- Pb2O3 (dilead trioxide) (space group Cmcm, No. 63): r²SCAN and r²SCAN+rVV10 ε_∞ 6.71, ionic contribution to the dielectric constant 24.3, n 2.59, refractive index anisotropy (Δn) 0.136, below-gap reflectance 0.196, electronic polarizability 11.8 Å³ per formula unit